Simulation summary

r2SCAN gives Ta6NbMo2 (space group C2/m) a permittivity at 633 nm (ε1) of -1.5 and a permittivity at 633 nm (ε2) of 19.

r2SCAN gives Ni₃Zn₂Si (space group Cmmm, No. 65) a permittivity at 633 nm (ε1) of -4.2 and a permittivity at 633 nm (ε2) of 10.

r2SCAN predicts that Ti₃Si₂ (space group P4/mbm, No. 127) has a permittivity at 633 nm (ε1) of 3.0 and a permittivity at 633 nm (ε2) of 19.

r2SCAN predicts that Ba₂AuSi₃ (space group Fmmm, No. 69) has a permittivity at 633 nm (ε1) of 8.4 and a permittivity at 633 nm (ε2) of 14.

r2SCAN gives Nb₃AlC₂ (space group P6₃/mmc, No. 194) a permittivity at 633 nm (ε1) of 1.4 and a permittivity at 633 nm (ε2) of 38.

r2SCAN gives Pt5TlAs (space group P4/mmm) a permittivity at 633 nm (ε1) of -2.1 and a permittivity at 633 nm (ε2) of 35.

r2SCAN predicts that Sc₂Rh₆C (space group Fm3̄m, No. 225) has a permittivity at 633 nm (ε1) of 6.8 and a permittivity at 633 nm (ε2) of 21.

r2SCAN gives La₁₂GeSi₆ (space group Im3̄, No. 204) a permittivity at 633 nm (ε1) of -1.3 and a permittivity at 633 nm (ε2) of 22.

r2SCAN gives HoPtAl (space group Pnma) a permittivity at 633 nm (ε1) of -3.1 and a permittivity at 633 nm (ε2) of 15.

r2SCAN predicts that Ca2ZnSi3 (space group Fmmm) has a permittivity at 633 nm (ε1) of 4.7 and a permittivity at 633 nm (ε2) of 5.8.

r2SCAN gives Pt5In3 (space group Cmmm) a permittivity at 633 nm (ε1) of 0.76 and a permittivity at 633 nm (ε2) of 26.

r2SCAN predicts that TaMoFe₄ (space group F4̄3m, No. 216) has a permittivity at 633 nm (ε1) of 3.0 and a permittivity at 633 nm (ε2) of 32.

r2SCAN gives HfFeIr (space group Imma, No. 74) a permittivity at 633 nm (ε1) of 3.1 and a permittivity at 633 nm (ε2) of 29.

r2SCAN gives Ni8Ga (space group I4/mmm) a permittivity at 633 nm (ε1) of -11 and a permittivity at 633 nm (ε2) of 21.

r2SCAN predicts that SmPtAs (space group P63/mmc) has a permittivity at 633 nm (ε1) of 5.7 and a permittivity at 633 nm (ε2) of 15.

r2SCAN predicts that Ca₆Au₅Zn (space group Immm, No. 71) has a permittivity at 633 nm (ε1) of -6.2 and a permittivity at 633 nm (ε2) of 3.6.

r2SCAN gives Zr₅Sn₃Te (space group P6₃/mcm, No. 193) a permittivity at 633 nm (ε1) of 0.32 and a permittivity at 633 nm (ε2) of 18.

r2SCAN predicts that Ti₂NiSi₂ (space group C2/m, No. 12) has a permittivity at 633 nm (ε1) of 2.3 and a permittivity at 633 nm (ε2) of 19.

r2SCAN gives Li3Ag2Ge3 (space group Pn-3m) a permittivity at 633 nm (ε1) of -23 and a permittivity at 633 nm (ε2) of 21.

r2SCAN gives Zr₄MoIn₃ (space group P4/mmm, No. 123) a permittivity at 633 nm (ε1) of 5.8 and a permittivity at 633 nm (ε2) of 24.

r2SCAN predicts that Y2NiAg (space group P21/m) has a permittivity at 633 nm (ε1) of -5.7 and a permittivity at 633 nm (ε2) of 17.

r2SCAN predicts that YZnGa₂ (space group Cmcm, No. 63) has a permittivity at 633 nm (ε1) of 4.4 and a permittivity at 633 nm (ε2) of 28.

r2SCAN gives LaMg10Pd2 (space group Fmmm) a permittivity at 633 nm (ε1) of -15 and a permittivity at 633 nm (ε2) of 17.

r2SCAN gives Ca2Cu2Si (space group C2/c) a permittivity at 633 nm (ε1) of -5.3 and a permittivity at 633 nm (ε2) of 18.

r2SCAN predicts that Sc₄Pd₂Cu (space group R3̄m, No. 166) has a permittivity at 633 nm (ε1) of -4.1 and a permittivity at 633 nm (ε2) of 9.4.

r2SCAN gives CaAuGa₃ (space group I4mm, No. 107) a permittivity at 633 nm (ε1) of -4.7 and a permittivity at 633 nm (ε2) of 25.

r2SCAN gives CaPd₂Al (space group P6₃/mmc, No. 194) a permittivity at 633 nm (ε1) of -5.9 and a permittivity at 633 nm (ε2) of 4.1.

r2SCAN gives Sc₆PdAl₅ (space group Cmmm, No. 65) a permittivity at 633 nm (ε1) of -0.31 and a permittivity at 633 nm (ε2) of 23.

r2SCAN gives UIrGa5 (space group P4/mmm) a permittivity at 633 nm (ε1) of 4.4 and a permittivity at 633 nm (ε2) of 23.

r2SCAN gives LaRu2Ga3 (space group Cmcm) a permittivity at 633 nm (ε1) of -5.4 and a permittivity at 633 nm (ε2) of 15.

r2SCAN+rVV10 gives La₃SnTe₂ (space group Immm, No. 71) a permittivity at 633 nm (ε1) of 6.2 and a permittivity at 633 nm (ε2) of 9.6.

r2SCAN predicts that MgFe₂RuC (space group P4/mmm, No. 123) has a permittivity at 633 nm (ε1) of 5.0 and a permittivity at 633 nm (ε2) of 16.